* Cu3Co [Pmmm]: PBEsol unit cell volume (Z = 1) 44.38 Å³